Simulation summary

compound  symmetry  method  result
V3Fe4Ga  Pmmm  PET-OMat-S (machine-learned potential)  volume of the unit cell (Z = 1) 94.70 Å³
Ta2Ni2AlIn  P-4m2  DFT (LDA)  volume of the unit cell 95.80 Å³; number of formula units Z 1
Cd3S2Se  Cc  DFT-r2SCAN  volume of the unit cell (24 atoms) 637.6 Å³
NbAgGe2  P4/nmm  DFT-r2SCAN  volume of the unit cell (8 atoms) 134.3 Å³
SrCaRu2Ge2  P4mm  DFT-PBEsol  volume of the unit cell (6 atoms) 128.7 Å³
Sn7Si  P-43m  DFT (LDA)  volume of the unit cell 248.8 Å³; number of formula units Z 1
Ni3SnN  Pm-3m  DFT-r2SCAN  volume of the unit cell 57.80 Å³; number of atoms in the cell 5
Ru2PtGa4  I4/mmm  BEEF-vdW  volume of the unit cell 222.6 Å³; number of formula units Z 2
PdCu2Sn4  R-3m  DFT-r2SCAN  volume of the unit cell (hexagonal axes, 21 atoms) 429.1 Å³
CaLaAu2As2  P-3m1  DFT-r2SCAN  volume of the unit cell 139.6 Å³; number of atoms in the cell 6; volume per atom 23.26 Å³
olivine MgMnGeO4  -  DFT-HSE06  volume of the unit cell 325.4 Å³; number of formula units Z 4
GaBrI2  P-1  SevenNet-0+D3(BJ) (machine-learned potential)  volume of the unit cell (8 atoms) 301.2 Å³
CdZnTe2  R3m  PET-OMat-S (machine-learned potential)  volume of the unit cell (hexagonal axes) 394.7 Å³; number of formula units Z 3
NbTiAl  Imma  DFT-r2SCAN  volume of the unit cell 202.0 Å³; number of atoms in the cell 12
KBaAgSnTe4  I222  DFT-r2SCAN  volume of the unit cell 545.4 Å³; number of formula units Z 2; volume per atom 34.09 Å³
Sr2ScNbO6  P4/mmm  DFT-PBEsol  volume of the unit cell 131.3 Å³; number of formula units Z 1